crystal  space group  theory  C<sub>P</sub> (r²SCAN, T = 300 K) [J/(mol K)]
Hf<sub>2</sub>Ba<sub>3</sub>O<sub>7</sub>  I4/mmm  r2SCAN, quasi-harmonic to first order, at constant pressure, with the electrons' part, if any  258